First-principles data

According to r2SCAN+rVV10, monoclinic C₂H₇N [P2₁/c, no. 14] has an energy above the convex hull of 60 meV per atom, a cohesive energy of the solid of 3.87 eV/atom and a theoretical density of 1.05 g/cc.
At the r²SCAN level, NaNbS6 [Cc] (at 300 K) shows a frequency ω at which the normalized cumulative κ_L reaches 50% of 36 cm^-1 and a frequency ω at which the normalized cumulative κ_L reaches 90% of 94 cm^-1.
According to r²SCAN, orthorhombic Rh₅PtGa₆ [Immm, no. 71] has a calculated electronic band gap of 0.00 eV.
According to r2SCAN+rVV10 with HSE06 band edges, C on N's site in PNF2 [Cmc21] has a (+/0) charge transition level above the VBM of 0.66 eV, a (+/0) charge transition level below the CBM of 7.00 eV, a (0/−) charge transition level above the VBM of 3.58 eV and a (0/−) charge transition level below the CBM of 4.09 eV.